Calculated properties

When tetragonal Mg-Hf-Sn compound MgHf₂Sn [P4/mmm] is calculated with DFT-r2SCAN, the unit-cell volume is 84.53 Å³ and the number of atoms in the cell is 4.